DFT results

BaAu2Ni in R-3m by DFT-LDA => cell volume (hexagonal axes, 12 atoms) 271.4 Å³
cadmium difluoride in P42/mnm by PBEsol+D3(BJ) => unit cell volume (Z = 2) 90.96 Å³
stannite BeCu2SnS4 by r2SCAN meta-GGA => unit cell volume 293.0 Å³, number of atoms in the cell 16
PbLa3I3 in I4132 by r2SCAN+rVV10 => unit cell volume 2165 Å³, number of formula units Z 8
Ni5GeSi in P4/mmm by r2SCAN meta-GGA => volume of the conventional unit cell (Z = 1) 80.31 Å³
silver tetracyanoborate in P-43m by PET-OMat-S (machine-learned potential) => volume of the unit cell (10 atoms) 191.6 Å³, volume per atom 19.16 Å³
TiGeO4 in Cmmm by DFT (PBE) => volume of the unit cell (12 atoms) 123.0 Å³, volume per atom 10.25 Å³
Al2GeS in I-42d by r2SCAN meta-GGA => volume of the unit cell 349.1 Å³, number of formula units Z 4
Zr6Al4N3 in Cmcm by DFT-LDA => unit cell volume (156 atoms) 2346 Å³
AlGaTe3 in P21/m by rVV10 => unit cell volume 326.5 Å³, number of atoms in the cell 10, volume per atom 32.65 Å³
Ca7LaZn2 in Amm2 by DFT (PBEsol) => unit cell volume (20 atoms) 662.6 Å³, volume per atom 33.13 Å³
Ti2Ni3Pd3 in C222 by EAM (force field) => unit cell volume 228.6 Å³, number of atoms in the cell 16